DFT results

compound & symmetry & method & remark & magnetic moment [μB/formula unit] \\
\hline
F5 Fe1 Li2 & C2/c & r²SCAN+U & - & 0.00 \\
FeV2O4 & I41/amd & r²SCAN+U & - & 0.00 \\
Ge1 S7 V2 & P1 & r²SCAN+rVV10 & the magnetic order is undecided & 2.0 \\
TiTa3Re4 & Im-3m & r²SCAN & - & 0.00 \\
SrLaRh2O6 & Pmn21 & r²SCAN & - & 1.0 \\
MnTe2 & Cmce & v2-sregTM & another spin order may be lower & 3.02 \\
Co6 Fe4 Mn1 Ni5 & Fmmm & PBE & another spin order may be lower & 26.01 \\
Al4 As3 Sb1 & P-43m & r²SCAN+rVV10 & - & 0.00 \\
chalcopyrite ZnGeN2 & - & r²SCAN & - & 0.00 \\
Pd7 Sb1 & Fm-3m & r²SCAN & - & 0.00 \\
CaZn2 & Fd-3m & r²SCAN & - & 0.00 \\
spinel MnCr2S4 & - & PBE0 & - & 11.00 \\
Pu1 Sb1 Te1 & P4/nmm & LDA (VWN) & other calculations of this phase find no net moment & 4.89 \\
Au1 Hg2 Pd4 Sn1 & P4/mmm & r²SCAN & - & 0.00 \\
Cr1 Fe2 Rh1 & I4/mmm & vdW-DF-cx+SOC & doubtful & 2.30 \\
Mn1 Nb1 O6 Sb1 & P-421m & r²SCAN+U & - & 0.00 \\
MoPt2Se4Te2 & P-3m1 & r²SCAN & another spin order may be lower & 2.45 \\
Ba2 Mn1 O6 Ta1 & Fm-3m & MGGAC & another spin order may be lower & 4.0 \\
Cr2 Mo2 V5 & P-1 & r²SCAN & - & 0.00 \\
K2 Se2 Zn1 & Ibam & r²SCAN & - & 0.00 \\
V2S & P4/nmm & r²SCAN+rVV10 & - & 0.00 \\
Mg1 Mn5 O24 P6 Ti1 & P1 & r²SCAN+U & - & 3.00 \\
Al4 Co1 & R-3m & LAK & another spin order may be lower & 1.21 \\
Cu2 Gd1 Mg1 & Fm-3m & PBEsol & other calculations of this phase find no net moment & 7.33 \\
Ce1 Pt1 & Cmcm & PBE & - & 0.6 \\
Al1 Cl8 Nb1 & Cmcm & r²SCAN+D4 & - & 0.00 \\
Nd5AsS4 & I4/mmm & r²SCAN & 4f moments left out & 0.00 \\
AgInGaAsS2 & Imm2 & HSE06 & - & 0.00 \\
Cl8 Mn1 Na6 & Fm-3m & r²SCAN & - & 0.00 \\
Fe9 Pd2 Pt1 & Cmmm & PBEsol & another spin order may be lower & 24.70 \\
Al2 Ge1 Zr1 & P4/mmm & r²SCAN & - & 0.00 \\
Hf2 Na3 Pa1 Te6 & P-1 & r²SCAN+rVV10 & - & 0.00 \\